First-principles data

We ran r²SCAN on Pd3Au4Zn4 (Immm) and found that its density of states at the Fermi level is 0.27 per eV per atom.
We ran HSE on CsCaYCl6 (P312, no. 149) and found that its calculated minimum direct band gap is 6.95 eV and its calculated electronic band gap E_g with SOC included is 6.87 eV.